Computed values

Within rev-vdW-DF2, orthorhombic Ca2BiSb2 in Immm, orthorhombic is found to have a lowest ω_opt(Γ) (< 0 if imaginary) of 43.70 cm^-1. rhombohedral Ga4Al3P3Sb4 in R3m, rhombohedral (+2.25% shear deformation between [0001] and [1-100]) was studied in PBEsol, where its lowest ω_opt(Γ) (< 0 if imaginary) equals 29.64 cm^-1. WO3 in Pbcn was studied in r²SCAN, where its lowest ω_opt(Γ) (< 0 if imaginary) equals -31.19 cm^-1. trigonal Sr3Al3Si2VO14 in P321, trigonal was studied in PBEsol, where its lowest ω_opt(Γ) (< 0 if imaginary) equals 49.76 cm^-1, its average high-frequency dielectric constant equals 3.720, its zero-frequency electronic refractive index (directional average) equals 1.929 and its linear birefringence (e-ray index minus o-ray index) equals 0.161. orthorhombic Ga4PAsSb2 in Pmm2, orthorhombic was studied in r²SCAN, where its lowest ω_opt(Γ) (< 0 if imaginary) equals 52.95 cm^-1. stannite Cu2CdSnS4 in I-42m (+2.4% uniaxial strain along [001]) was studied in PBEsol, where its lowest ω_opt(Γ) (< 0 if imaginary) equals 61.63 cm^-1. delafossite CuGaO2 in R-3m was studied in PET-OMat-S+D3(BJ) (machine-learned potential), where its lowest ω_opt(Γ) (< 0 if imaginary) equals 124.0 cm^-1. Within HSE06, orthorhombic PtSbTe in Pmn21, orthorhombic is found to have a lowest ω_opt(Γ) (< 0 if imaginary) of 63.89 cm^-1.